First-principles data

Within PBEsol, In3Na5O4 (Pm) is found to have a unit-cell volume of 227.7 Å³ and a number of formula units Z of 1.
TlVCl₃ (P6₃/mmc, no. 194) was studied in HSE06, where its unit cell volume equals 263.4 Å³ and its number of formula units Z equals 2.
Within TPSS, half-Heusler LiZnAs (F-43m) is found to have a unit cell volume of 208.0 Å³ and a number of atoms in the cell of 12.
Sn2Hg2ZnS5 (I-4m2) was studied in r2SCAN, where its unit cell volume (20 atoms) equals 537.4 Å³.
β-BaB₄O₇ was studied in r2SCAN, where its unit cell volume (Z = 4) equals 426.7 Å³.
TiV₂ (Fd-3m, no. 227) was studied in PET-OMat-S (machine-learned potential), where its conventional cell volume equals 359.9 Å³ and its number of atoms in the cell equals 24.
rocksalt RbF was studied in PBE, where its volume of the unit cell equals 189.3 Å³, its number of atoms in the cell equals 8 and its volume per atom equals 23.66 Å³.
Within PBEsol, ZrV₂Mo₃ (Cmmm, no. 65) is found to have a volume of the conventional unit cell (Z = 2) of 183.7 Å³ and a volume per atom of 15.31 Å³.
Ce2W2N5H (Amm2) was studied in r2SCAN, where its conventional cell volume (20 atoms) equals 241.4 Å³.
Within MACE-MPA-0 (machine-learned potential), Cd₂SnGeSb₄ (Ama2, no. 40) is found to have a volume of the unit cell of 1111 Å³ and a number of formula units Z of 4.
Within PBEsol, Sc₆Zn₅Si (Cmmm, no. 65) is found to have a cell volume V of 426.7 Å³ and a number of formula units Z of 2.
Within EAM (force field), CoNiAl₂ (Fm-3m, no. 225) is found to have a unit-cell volume (Z = 4) of 211.0 Å³.
Fe5Sc3O12 (P1) was studied in PBE, where its conventional cell volume (Z = 1) equals 218.2 Å³.
Within r2SCAN, CaBi2S4 (R-3m) is found to have a unit cell volume (hexagonal axes) of 550.2 Å³, a number of atoms in the cell of 21 and a volume per atom of 26.20 Å³.
Within SevenNet-l3i5 (machine-learned potential), ZnV₂P₄O₁₄ (P-1, no. 2) is found to have a unit-cell volume (Z = 1) of 258.0 Å³.
CePt₂Be₄ (P4₂/mnm, no. 136) was studied in PBE, where its volume of the unit cell equals 193.2 Å³ and its number of atoms in the cell equals 14.